Computed values

With PBE0, we obtain for the vacancy-calcium pair (V(O)–Ca(Hf)) in monoclinic HfO2 [P21/c] a metastable ε(0/+) − Ev of 0.93 eV.